Computed values

PBEsol+DMFT predicts that Ni₅Cu₂ (Immm, orthorhombic) has an electronic heat capacity coefficient γ of 111.37 mJ/(mol K²).